crystal	symmetry	case	experiment	theory	calculated band gap with SOC [eV]
chalcopyrite copper aluminum disulfide	I-42d	temperature: 900, carriers: electrons, doping: 19	CuAlS2 (I-42d): band gap 3.45 eV	r2SCAN's bands with HSE06's correction to the gap (with spin-orbit coupling)	3.16
La3Pd4Au2	C2/m	-	-	DFT (r2SCAN)	0.00
TiRh2Pt	P4/mmm	-	-	DFT (r2SCAN)	0.00
Fe3Ir	I4/mmm	-	-	DFT (r2SCAN)	0.00
IrBe5	F-43m	-	IrBe5 (phase not stated): band gap 0 eV (a metal, no gap)	DFT (r2SCAN)	0.00
La2MnPt3Ga4	P-4m2	-	-	DFT (r2SCAN)	0.00
Ca2BiAs2	P4/mbm	-	-	r2SCAN+rVV10	0.00
BaPt2SnSb	P4/nmm	-	-	DFT (r2SCAN)	0.00